Simulation summary

Calculations on valence-band holes in monoclinic ZnCu2SiTe3S [#8] with HSE06 + SOC yield a S (600 K, doping 1e+18 cm⁻³) of 529 μV/K, a S (600 K, doping 1e+19 cm⁻³) of 336 μV/K, a S (600 K, doping 1e+20 cm⁻³) of 180 μV/K and a S (600 K, doping 1e+21 cm⁻³) of 98 μV/K.
Calculations on valence-band holes in tetragonal magnesium cobalt hydride (Mg2CoH5) [#129] with HSE06 + SOC yield a S (600 K, doping 1e+18 cm⁻³) of 668 μV/K, a S (600 K, doping 1e+19 cm⁻³) of 470 μV/K, a S (600 K, doping 1e+20 cm⁻³) of 274 μV/K and a S (600 K, doping 1e+21 cm⁻³) of 102 μV/K.
Calculations on holes in SmTiO3Cl [C2/m] with HSE06 hybrid DFT yield a S (600 K, doping 1e+18 cm⁻³) of 818 μV/K, a S (600 K, doping 1e+19 cm⁻³) of 619 μV/K, a S (600 K, doping 1e+20 cm⁻³) of 421 μV/K and a S (600 K, doping 1e+21 cm⁻³) of 223 μV/K.
With r²SCAN + SOC, we obtain for free carriers (electrons) in monoclinic UCs2O2Br4 [#14] (remark: The undoped crystal's own electrons and holes change the coefficient by 10 μV/K or more up to 10¹⁸ per cm³ at 900 K, and the second set's often at heavier doping and lower temperature too. Those values hang on the gap, and on giving electrons and holes the same relaxation time. r2SCAN usually makes a gap too narrow; The electrons are so heavy that they may hop rather than move in bands, which the calculation assumes) a S (600 K, doping 1e+18 cm⁻³) of -787 μV/K, a S (600 K, doping 1e+19 cm⁻³) of -588 μV/K, a S (600 K, doping 1e+20 cm⁻³) of -389 μV/K and a S (600 K, doping 1e+21 cm⁻³) of -186 μV/K.